Simulation summary

In4As3P in P-43m, native phosphorus interstitial (P_i), in the growth that favours it most; r2SCAN+rVV10 with HSE06 band edges; formation energy with Fermi level at valence band top (charge +3) 2.50 eV; formation energy with Fermi level at valence band top (charge +2) 2.35 eV; formation energy with Fermi level at valence band top (charge +1) 2.19 eV; formation energy with Fermi level at valence band top (charge 0) 2.79 eV; formation energy with Fermi level at valence band top (charge -1) 3.68 eV